First-principles data

compound & space group & theory & remark & result \\
\hline
Pd3US4 & Pm-3n & r²SCAN & - & largest atomic moment 2.38 μB; magnetisation 0.19 T; size of the spin polarisation at Fermi level 14 %; lead of parallel spins over the best other order 20 meV per magnetic atom \\
Mg3NiMn2O6 & P-3m1, trigonal & r2SCAN+U & - & largest atomic moment 4.25 μB; magnetisation 0.00 T; lead of parallel spins over the best other order -74 meV per magnetic atom \\
NiSc7Cl12 & R-3, rhombohedral & r2SCAN+U & the magnetic order is undecided & largest atomic moment 0.49 μB; magnetisation 0.03 T; lead of parallel spins over the best other order 1 meV per magnetic atom \\
Gd3Y2Pt2In & I-42m, tetragonal & r²SCAN & the magnetic order is undecided & largest atomic moment 7.22 μB; magnetisation 0.45 T; size of the spin polarisation at Fermi level 8 %; lead of parallel spins over the best other order 0.0 meV per magnetic atom \\
KNi2F6 & Fm-3m, cubic & PBE+U & - & largest atomic moment 1.59 μB; magnetisation 0.28 T; size of the spin polarisation at Fermi level 100 %; lead of parallel spins over the best other order 65 meV per magnetic atom \\
GdSn5P4 & R-3m, rhombohedral & r²SCAN & the magnetic order is undecided & largest atomic moment 7.07 μB; magnetisation 0.00 T; size of the spin polarisation at Fermi level 0.0 %; lead of parallel spins over the best other order 0.0 meV per magnetic atom \\
Eu2NF2 & P-3m1, trigonal & r²SCAN & the magnetic order is undecided & largest atomic moment 6.37 μB; magnetisation 1.92 T; size of the spin polarisation at Fermi level 100 %; lead of parallel spins over the best other order 1 meV per magnetic atom \\
TiMn5Ga3Sn & R3m, rhombohedral & r2SCAN+rVV10 & - & largest atomic moment 3.66 μB; magnetisation 1.22 T; size of the spin polarisation at Fermi level 20 %; lead of parallel spins over the best other order 37 meV per magnetic atom \\